{"compound": "rhombohedral intermetallic LaMg3Ag4", "space_group": "R-3m, rhombohedral", "method": "r2SCAN", "5d orbital population per La atom (occupied states)": 2.4, "EF-referenced center of mass of the occupied La 5d partial DOS [eV]": -1.58, "4f orbital population per La atom (occupied states)": 0.1, "EF-referenced center of mass of the occupied La 4f partial DOS [eV]": -1.72, "4d orbital population per Ag atom (occupied states)": 9.8, "EF-referenced center of mass of the occupied Ag 4d partial DOS [eV]": -5.23}
{"compound": "rhombohedral Pb4SSeTe2", "space_group": "R3m, rhombohedral", "method": "HSE06", "calculated bandgap energy [eV]": 1.47}
{"compound": "trigonal CsKNaSb (cesium potassium sodium antimonide)", "space_group": "P-3m1, trigonal", "method": "r2SCAN+rVV10", "volume per atom [Å³/atom]": 40.6}
{"compound": "tetragonal intermetallic Ti4RuPd", "space_group": "P4/mmm, tetragonal", "system": "-3% biaxial strain in the (001) plane", "method": "PBEsol", "wavenumber of the lowest-lying optical phonon at the Brillouin zone centre (negative if imaginary) [cm-1]": 103.6}
{"compound": "titanite-type MnSi2O5", "method": "r2SCAN+U", "magnetic moment [μB/atom]": 0.00}
{"compound": "Cu4P", "space_group": "I4/m", "method": "MACE-MPA-0 (machine-learned potential)", "GH [GPa]": 28.78, "Young's modulus E in the Hill approximation [GPa]": 80.39, "elastic tensor component C11 [GPa]": 168.3, "elastic tensor component C12 [GPa]": 117.5, "elastic tensor component C13 [GPa]": 116.9, "elastic tensor component C33 [GPa]": 137.1}
{"compound": "Ba2MnHfSe5", "space_group": "Cmc21", "method": "r2SCAN+rVV10", "bandgap pressure coefficient αP [meV/GPa]": -56.1, "calculated derivative of the band gap with respect to ln V [eV]": 2.36, "calculated dE_g^dir/d ln V [eV]": 1.79, "volume dependence of the magnetic moment, ∂ln m/∂ln V": 0.09, "bulk modulus under hydrostatic loading [GPa]": 42.1}
{"compound": "triclinic intermetallic Mg2Ga7Al2", "space_group": "P-1, triclinic", "method": "r2SCAN", "σ_abs/V for a small spherical nanoparticle in water at λ = 400–700 nm [μm²/μm³]": 6.2, "σ_abs/V for a small spherical nanoparticle in water at λ = 700–1350 nm [μm²/μm³]": 1.9}